## Sc2PdAu (space group Fm-3m)
DFT (r2SCAN) results
distance to the convex hull: 9 meV per atom
atomisation energy per atom: 4.77 eV atom⁻¹
electronic density of states at the Fermi level N(EF): 0.68 per eV per atom
γ_bare: 6.40 mJ/(mol K²)
density ρ: 8.76 g/cm3
ΔHf (incl. SOC): -0.896 eV atom⁻¹

## Li9Bi2Sb (space group Immm)
PET-OMAD-S (machine-learned potential) results
average linear thermal expansion coefficient at 300 K: 37.99 ppm/°C
Gruneisen gamma at 300 K: 1.630
Cp(300 K): 281.8 J/(mol K)
entropy at 298.15 K: 358.7 J/(mol K)

## EuTc2O8 (space group P-3m1)
r²SCAN+rVV10 results
distance to the convex hull: 6 meV per atom
atomisation energy per atom: 5.46 eV atom⁻¹
electronic density of states at the Fermi level N(EF): 0.21 per eV per atom
γ_bare: 5.4 mJ/(mol K²)
density ρ: 4.59 g/cm3

## NiCuCl6 (space group R-3)
PBEsol+DMFT results
electronic specific heat coefficient Cel/T: 25.392 mJ/(mol K²)

## TiCoPtZn (space group F-43m)
DFT (r2SCAN) results
distance to the convex hull: 0.0 meV per atom
atomisation energy per atom: 4.78 eV atom⁻¹
electronic density of states at the Fermi level N(EF): 0.32 per eV per atom
γ_bare: 3.00 mJ/(mol K²)
density ρ: 11.1 g/cm3
ΔHf (incl. SOC): -0.633 eV atom⁻¹

## Au7Ga2 with 3 of 6 Ga atoms replaced by Bi
DFT (r2SCAN) results
remark: it fails the test of stability
reaction volume change ΔV/V0 (elements → compound): -1.76 %
energy of formation ΔEf: 0.0150 eV/atom
decomposition energy (compound minus competing phases): 0.063 eV/atom

## HfZr3Mo2Si4 (space group Amm2), -1% biaxial strain in the (001) plane
PBEsol+DMFT results
electronic specific heat coefficient Cel/T: 7.47 mJ/(mol K²)

## Ba3Cu2Sc2O5S2 (space group I4/mmm)
DFT (r2SCAN) results
constant-volume heat capacity (Cv, 50 K): 91 J/(mol K)
constant-volume heat capacity (Cv, 100 K): 179 J/(mol K)
constant-volume heat capacity (Cv, 200 K): 270 J/(mol K)
constant-volume heat capacity (Cv, 298 K): 305 J/(mol K)
constant-volume heat capacity (Cv, 600 K): 336 J/(mol K)
constant-volume heat capacity (Cv, 1000 K): 344 J/(mol K)